First-principles data

K3Pa2PuTe6 [C2/m]; r2SCAN+rVV10; transport spin polarisation: 100 %
Co3FeSe4 [Cm]; r2SCAN meta-GGA; transport spin polarisation: 100 %
Cs2F12Mn3Pu [C2/m]; r2SCAN+U; transport spin polarisation: 100 %
Cu5RhBr12 [C2/m]; r2SCAN+U+rVV10; transport spin polarisation: -100 %